Simulation summary

La₂CCl in No. 166 | SevenNet-l3i5 (machine-learned potential) | unit cell volume (hexagonal axes, 12 atoms): 284.2 Å³
Ti₂VMo₂ in No. 166 | r2SCAN | volume of the unit cell (hexagonal axes, Z = 3): 230.9 Å³
TeSO₆ in No. 148 | PBEsol | volume of the conventional unit cell (hexagonal axes, Z = 3): 230.2 Å³
SrZnSi₂O₆ in No. 148 | PBEsol | unit cell volume (hexagonal axes): 361.8 Å³ | number of formula units Z: 3